{"compound": "SrMg2P2", "space_group": "I4/mmm", "method": "HSE", "unit cell volume (Z = 2) [Å³]": 225.3}
{"compound": "La₂W₃Si₄", "space_group": "P2₁/c, no. 14", "method": "r²SCAN", "unit cell volume (18 atoms) [Å³]": 325.4, "volume per atom [Å³]": 18.08}
{"compound": "ZnHgAl", "space_group": "P4/nmm, no. 129", "method": "r2SCAN+D3(BJ)", "unit cell volume (6 atoms) [Å³]": 109.1}
{"compound": "TiRuAl2", "space_group": "F-43m", "method": "PET-OMat-S (machine-learned potential)", "unit cell volume (Z = 4) [Å³]": 233.0}
{"compound": "Ga₄Al₃NP₆", "space_group": "R3m, no. 160", "method": "r2SCAN0", "unit cell volume (hexagonal axes) [Å³]": 786.1, "number of formula units Z": 3}
{"compound": "PdSi", "space_group": "Pm3̄m, no. 221", "method": "TM", "unit cell volume (Z = 1) [Å³]": 27.54}
{"compound": "TaWC", "space_group": "P3m1, no. 156", "method": "vdW-DF-cx", "unit cell volume [Å³]": 39.10, "number of atoms in the cell": 3, "volume per atom [Å³]": 13.03}
{"compound": "TaW₂Mo", "space_group": "Pmmm, no. 47", "method": "PET-OMAD-S (machine-learned potential)", "unit cell volume (4 atoms) [Å³]": 64.01}
{"compound": "SrGaScS4", "space_group": "P4/nbm", "method": "GGA-PBEsol", "unit cell volume (14 atoms) [Å³]": 333.5}
{"compound": "ZnInAsS", "space_group": "R3m, no. 160", "method": "r2SCAN+rVV10", "unit cell volume (hexagonal axes) [Å³]": 287.6, "number of formula units Z": 3}
{"compound": "LaAlO₃", "space_group": "P6₃/mmc, no. 194", "method": "r²SCAN", "unit cell volume (10 atoms) [Å³]": 135.6}
{"compound": "Li₂S₃", "space_group": "Cmcm, no. 63", "method": "r2SCAN+rVV10", "unit cell volume (Z = 4) [Å³]": 420.2}
{"compound": "Nb₅Se₄", "space_group": "I4/m, no. 87", "method": "GGA-PBEsol", "unit cell volume [Å³]": 330.8, "number of atoms in the cell": 18}
{"compound": "Hf₂TiTaO₈", "space_group": "C2/m, no. 12", "method": "r²SCAN", "unit cell volume [Å³]": 286.4, "number of atoms in the cell": 24}
{"compound": "CaSn₂As₂", "space_group": "R3̄m, no. 166", "method": "r2SCAN+rVV10", "unit cell volume (hexagonal axes, 15 atoms) [Å³]": 388.9}
{"compound": "CuAsO4", "space_group": "I41md", "method": "optB88-vdW", "unit cell volume [Å³]": 245.9, "number of atoms in the cell": 24}
{"compound": "K₃Sr₂SbO₆", "space_group": "C2/m, no. 12", "method": "r²SCAN", "unit cell volume (Z = 2) [Å³]": 398.6, "volume per atom [Å³]": 16.61}
{"compound": "FeCo₂Ni₂", "space_group": "R3m, no. 160", "method": "GGA-PBEsol", "unit cell volume (hexagonal axes, Z = 3) [Å³]": 157.9}
{"compound": "ScIrTe", "space_group": "Pnma, no. 62", "method": "r2SCAN+rVV10", "unit cell volume (Z = 4) [Å³]": 234.7}
{"compound": "Li₃Lu₂ScPt₃Si₃", "space_group": "Imm2, no. 44", "method": "PET-OMAD-S (machine-learned potential)", "unit cell volume [Å³]": 369.3, "number of atoms in the cell": 24, "volume per atom [Å³]": 15.39}
{"compound": "MgGeO₂", "space_group": "P4/nmm, no. 129", "method": "vdW-DF-cx", "unit cell volume (8 atoms) [Å³]": 123.9}
{"compound": "Ca₃Fe₂Si₄O₁₄", "space_group": "C2/c, no. 15", "method": "r2SCAN+U", "unit cell volume [Å³]": 1086, "number of atoms in the cell": 92}
{"compound": "Au4PbSiP4", "space_group": "Amm2", "method": "PET-OMat-S (machine-learned potential)", "unit cell volume (20 atoms) [Å³]": 415.0}
{"compound": "SrAlSn", "space_group": "P6₃/mmc, no. 194", "method": "r²SCAN", "unit cell volume (Z = 4) [Å³]": 345.8}
{"compound": "ZrTiSi₂", "space_group": "Pmn2₁, no. 31", "method": "GGA-PBE", "unit cell volume [Å³]": 130.9, "number of formula units Z": 2}
{"compound": "La₄PtSeS₂", "space_group": "P2/m, no. 10", "method": "r2SCAN+rVV10", "unit cell volume [Å³]": 213.7, "number of formula units Z": 1}
{"compound": "Li₃Zn₁₄Ni₁₃Si₂O₃₂", "space_group": "C2/m, no. 12", "method": "r2SCAN+U", "unit cell volume (Z = 2) [Å³]": 1187, "volume per atom [Å³]": 9.270}
{"compound": "Sr2Cu6Sb5", "space_group": "I4/mmm", "method": "r²SCAN", "unit cell volume [Å³]": 564.7, "number of atoms in the cell": 26, "volume per atom [Å³]": 21.72}
{"compound": "Ba₃Pd₄Bi₂", "space_group": "C2/m, no. 12", "method": "r2SCAN+rVV10", "unit cell volume [Å³]": 499.0, "number of atoms in the cell": 18}
{"compound": "HfZrNi2Si4", "space_group": "Pm", "method": "GGA-PBE", "unit cell volume [Å³]": 115.5, "number of formula units Z": 1, "volume per atom [Å³]": 14.44}
{"compound": "Na₄Ni₃FeO₈", "space_group": "C2/m, no. 12", "method": "r²SCAN", "unit cell volume [Å³]": 318.7, "number of formula units Z": 2, "volume per atom [Å³]": 9.960}
{"compound": "YAg₄In", "space_group": "Cmmm, no. 65", "method": "GGA-PBEsol", "unit cell volume (12 atoms) [Å³]": 242.7, "volume per atom [Å³]": 20.23}